Computed values

We ran DFT (r2SCAN) on CaY2InN (No. 123) and found that its opaque-surface solar absorptance α_sol is 57 %, its visible light transmittance of a 10 nm film is 27 %, its hyperbolic spectral bandwidth Δ(ħω) is 0.00 eV and its mean interband ε″ (800–2500 nm) is 14. When CaCuSi (No. 187) is calculated with DFT (r2SCAN), the opaque-surface solar absorptance α_sol is 40 %, the hyperbolic spectral bandwidth Δ(ħω) is 0.17 eV and the mean interband ε″ (800–2500 nm) is 13. We ran r2SCAN+rVV10 on SrSb2 (No. 11) and found that its opaque-surface solar absorptance α_sol is 52 %, its visible light transmittance of a 10 nm film is 24 %, its hyperbolic spectral bandwidth Δ(ħω) is 0.00 eV and its mean interband ε″ (800–2500 nm) is 15. We ran r2SCAN+rVV10 on LiHg2I (No. 63) and found that its opaque-surface solar absorptance α_sol is 55 %, its visible light transmittance of a 10 nm film is 42 %, its hyperbolic spectral bandwidth Δ(ħω) is 0.66 eV and its mean interband ε″ (800–2500 nm) is 6.5.